| Formula | Space group | Method | Result |
|---|---|---|---|
| Cs2NaLaBr4Cl2 | I4/mmm | r2SCAN | unit cell volume (20 atoms) 738.5 Å³ |
| TiW2Sn | Ama2 | SevenNet-0 (machine-learned potential) | unit cell volume 270.8 Å³; number of atoms in the cell 16 |